Simulation summary

r2SCAN+U predicts that Gd2O7W2 (I41/a) has an occupation n_2p per O atom of 4.9 and an occupied O 2p band center relative to the valence band maximum of -4.77 eV. DFT (r2SCAN) gives HfPd4Sb4Ti2 (I-42m) an occupation n_5d per Hf atom of 2.9, an occupied Hf 5d band center relative to the valence band maximum of -2.55 eV, an occupation n_3d per Ti atom of 2.8, an occupied Ti 3d band center relative to the valence band maximum of -1.78 eV, an occupation n_4d per Pd atom of 9.2 and an occupied Pd 4d band center relative to the valence band maximum of -3.90 eV.